With r²SCAN, we obtain for Ag$_2$Ge$_{13}$O$_{24}$ (P2$_1$/c) a unit cell volume of 815.9 Å³ and a number of formula units Z of 2.
Calculations on CaCeHg$_2$ (Fm$\bar{3}$m) with r²SCAN yield a cell volume V (Z = 4) of 438.2 Å³ and a volume per atom of 27.39 Å³.
With r²SCAN, we obtain for Sc$_3$RhIn$_2$AlGe$_2$ (Amm2) a conventional cell volume (18 atoms) of 340.7 Å³.
Calculations on TaW$_4$Cr$_4$ (I4/mmm) with r²SCAN yield a unit-cell volume of 255.8 Å³ and a number of formula units Z of 2.
Calculations on ordered W$_{0.25}$Mo$_{0.75}$C (Pmm2) with GGA-PBEsol yield a unit cell volume of 81.52 Å³, a number of atoms in the cell of 8 and a volume per atom of 10.19 Å³.
Calculations on ZnThBr$_6$ (C2/m) with r2SCAN+D3(BJ) yield a volume of the unit cell (16 atoms) of 509.6 Å³ and a volume per atom of 31.85 Å³.
With GGA-PBEsol, we obtain for Pb3SeTe2 (C2/c) a cell volume V (Z = 4) of 761.7 Å³.
Calculations on Na$_5$Li(O$_2$)(SO$_4$)$_2$ (I4mm) with r²SCAN yield a volume of the unit cell of 443.2 Å³ and a number of atoms in the cell of 36.
Calculations on SrCu$_2$Ge$_2$ (I4/mmm) with WC yield a cell volume of 181.6 Å³, a number of formula units Z of 2 and a volume per atom of 18.16 Å³.
With r2SCAN+rVV10, we obtain for OsSbP (P2$_1$/c) a volume of the conventional unit cell of 214.9 Å³ and a number of atoms in the cell of 12.
Calculations on KAgO (P4/nmm) with HSE yield a volume of the conventional unit cell (Z = 2) of 104.3 Å³.
Calculations on HfSe (P$\bar{6}$m2) with PET-OMat-S (machine-learned potential) yield a cell volume V of 38.90 Å³ and a number of formula units Z of 1.
With HSE, we obtain for CsBiS$_2$ (R3m) a volume of the unit cell (hexagonal axes, Z = 3) of 366.9 Å³.
With r²SCAN, we obtain for K2BaGe4 (R3m) a unit cell volume (hexagonal axes) of 695.5 Å³, a number of formula units Z of 3 and a volume per atom of 33.12 Å³.
With r²SCAN, we obtain for Nb$_5$N$_4$ (P31m) a cell volume V of 625.9 Å³ and a number of atoms in the cell of 54.
Calculations on Ag2ZnI4 (I-4) with r2SCAN+rVV10 yield a volume of the unit cell of 480.5 Å³, a number of atoms in the cell of 14 and a volume per atom of 34.32 Å³.
With r²SCAN, we obtain for HfAl$_7$ (Fm$\bar{3}$m) a unit-cell volume (32 atoms) of 530.9 Å³.
Calculations on Sc$_2$Ru$_3$Al (Cmmm) with OFR2 yield a unit cell volume (Z = 2) of 181.5 Å³ and a volume per atom of 15.13 Å³.
Calculations on RuFe$_3$Sn$_4$ (R3) with GGA-PBE yield a conventional cell volume (hexagonal axes) of 403.5 Å³ and a number of atoms in the cell of 24.
With MACE-MPA-0+D3(BJ) (machine-learned potential), we obtain for MgAl2HfO6 (R32) a unit cell volume (hexagonal axes, 30 atoms) of 283.0 Å³.
Calculations on YGa$_3$ (Pm$\bar{3}$m) with r2SCAN+rVV10 yield a volume of the conventional unit cell of 75.60 Å³, a number of atoms in the cell of 4 and a volume per atom of 18.90 Å³.
With r²SCAN, we obtain for CuScS$_2$ (P1) a volume of the unit cell of 366.4 Å³ and a number of formula units Z of 5.
With r2SCAN+rVV10, we obtain for Ca2CrReO6 (P21/c) a cell volume V (20 atoms) of 221.8 Å³.
Calculations on Cs$_2$KHTe$_2$O$_8$ (C2/m) with GGA-PBEsol yield a volume of the unit cell (Z = 2) of 555.9 Å³.